Simulation summary

* C₂HfLaN₅Si₄ (Cmc2₁): r2SCAN, harmonic upper-to-lower edge frequency ratio of the lowest phonon band gap (r2SCAN, 1 if no gap) 1, r2SCAN-calculated energy of zero-point motion 94.5 meV atom⁻¹, DFT (r2SCAN) vibrational entropy at T = 298 K 192 J/(mol K)